Al2Co3B2 in Cmmm, orthorhombic
functional: r2SCAN+rVV10
V/N: 9.6 Å3/atom